DFT results

compound, symmetry, system, theory, remark, result
LaMg₂N₄Nb, "Pmn2₁, no. 31", "nitrogen vacancy, site multiplicity 4, Wyckoff letter b, coordinates 0.22, 0.66, 0.61", r²SCAN with HSE06 band edges, further charges may be stable, emission linewidth at 300 K for electron capture by the +2 charge state 0.43 eV
GeK₄Se₄, "P4̄3n, no. 218", "chromium substituting for germanium, Wyckoff site 2a, x = 0, y = 0, z = 0", r²SCAN+rVV10 with HSE06 band edges, -, emission FWHM at 300 K for hole capture in charge state -1 0.43 eV
SrZn2O3, Immm, Co on Zn's site, r²SCAN with HSE06 band edges, further charges may be stable, emission FWHM at 300 K for hole capture in charge state 0 0.61 eV
cubic O₃Sc₂, -, chromium interstitial, r²SCAN with HSE06 band edges, further charges may be stable, emission FWHM at 300 K for hole capture in charge state +1 0.56 eV
CsErSe₃Zn, "Cmcm, no. 63", erbium vacancy, r²SCAN+rVV10 with HSE06 band edges, further charges may be stable, emission linewidth at 300 K for electron capture by the -2 charge state 0.38 eV
monoclinic HfO₂, "P2₁/c, no. 14", gold substituting for hafnium, DD-RSH-CAM, -, emission FWHM at 300 K for hole capture in charge state -2 0.76 eV
FMoO₄Tm, "C2/m, no. 12", fluorine vacancy, r²SCAN with HSE06 band edges, further charges may be stable, emission FWHM at 300 K for hole capture in charge state 0 0.76 eV
wurtzite AlN, "P6₃mc, no. 186", palladium substituting for aluminum, r²SCAN with HSE06 band edges, -, emission FWHM at 300 K for hole capture in charge state -1 0.49 eV
Cu2Al2TeSe3, C2, Te vacancy, r²SCAN with HSE06 band edges, -, emission FWHM at 300 K for hole capture in charge state +1 0.13 eV
Al₁₇N₃O₂₁, "P1, no. 1", "oxygen vacancy, Wyckoff site 1a, x = 0.84, y = 0.58, z = 0.82", r²SCAN with HSE06 band edges, further charges may be stable, emission linewidth at 300 K for electron capture by the +1 charge state 0.79 eV
CsS₂Tm, "R3̄m, no. 166", thulium vacancy, r²SCAN+rVV10 with HSE06 band edges, further charges may be stable, emission linewidth at 300 K for electron capture by the -2 charge state 0.39 eV
BiO₄Te, "C2, no. 5", "nitrogen substituting for oxygen, multiplicity 4, Wyckoff letter c, fractional position 0.1, 0.3, 0.36", r²SCAN with HSE06 band edges, -, emission linewidth at 300 K for electron capture by the 0 charge state 0.68 eV